Computed values

formula & space group & functional & remark & result \\
\hline
W$_2$Na$_2$O$_7$ & No. 64 & r²SCAN & - & unit cell volume 1263 Å³; number of formula units Z 8 \\
Ir$_2$MgCa$_2$ & No. 15 & r²SCAN & - & conventional cell volume (Z = 4) 434.4 Å³ \\
(COS)(CO2)5 & Pc & r2SCAN+rVV10 & - & cell volume V (36 atoms) 537.1 Å³ \\
B1 CaO & - & GGA-PBEsol & - & unit-cell volume (Z = 4) 108.1 Å³ \\
BeNiB & No. 216 & GGA-PBE & - & conventional cell volume (12 atoms) 105.5 Å³ \\
HfBaF$_6$ & No. 67 & HSE & doubtful: two programs disagree under PBEsol & unit cell volume 476.3 Å³; number of atoms in the cell 32; volume per atom 14.88 Å³ \\
Al$_2$SSe$_2$ & No. 9 & r²SCAN & - & conventional cell volume (20 atoms) 486.2 Å³; volume per atom 24.31 Å³ \\
YLa$_3$O$_6$ & No. 8 & GGA-PBE & - & cell volume V 318.5 Å³; number of atoms in the cell 20; volume per atom 15.92 Å³ \\
NaMg2F5 & Cmcm & r²SCAN & - & volume of the unit cell (32 atoms) 382.1 Å³ \\
MgP & No. 187 & GGA-PBEsol & - & unit-cell volume (4 atoms) 73.41 Å³ \\
MoVN$_2$ & No. 123 & DFT-LDA & - & conventional cell volume (4 atoms) 36.37 Å³; volume per atom 9.093 Å³ \\
Al$_4$PtNi$_3$ & No. 229 & PET-OMAD-S (machine-learned potential) & - & volume of the conventional unit cell 200.3 Å³; number of atoms in the cell 16 \\
PbSeO$_4$ & No. 88 & r²SCAN & - & unit cell volume (Z = 4) 344.6 Å³; volume per atom 14.36 Å³ \\
Al$_2$Tm$_3$ & No. 136 & r²SCAN & - & volume of the unit cell (20 atoms) 489.2 Å³; volume per atom 24.46 Å³ \\
Bi$_2$Ag$_4$O$_5$ & No. 52 & HSE & - & cell volume V (44 atoms) 769.1 Å³; volume per atom 17.48 Å³ \\
Sn$_8$Tl$_7$NaP$_8$S$_{32}$ & No. 1 & HSEsol & - & unit cell volume 1369 Å³; number of atoms in the cell 56; volume per atom 24.45 Å³ \\
LiCa2Ge3 & Pnnm & r²SCAN & - & cell volume V (Z = 4) 535.7 Å³ \\
monoclinic Cu$_2$GeS$_3$ & - & MACE-MPA-0 (machine-learned potential) & - & volume of the unit cell (Z = 4) 447.8 Å³ \\
KICl2 & P4/mmm & r2SCAN+rVV10 & - & conventional cell volume 137.6 Å³; number of formula units Z 1; volume per atom 34.40 Å³ \\
PdHf & No. 129 & rev-vdW-DF2 & - & unit cell volume 72.00 Å³; number of atoms in the cell 4 \\
InF3 & Pnma & r²SCAN & - & cell volume 183.0 Å³; number of atoms in the cell 16 \\
A-type Sc$_2$O$_3$ & - & GGA-PBE & - & unit cell volume 56.08 Å³; number of atoms in the cell 5 \\
BaS$_3$ & No. 113 & r²SCAN & - & cell volume 201.5 Å³; number of formula units Z 2 \\
Zn$_4$SSe$_3$ & No. 7 & r²SCAN & - & unit cell volume 350.7 Å³; number of atoms in the cell 16 \\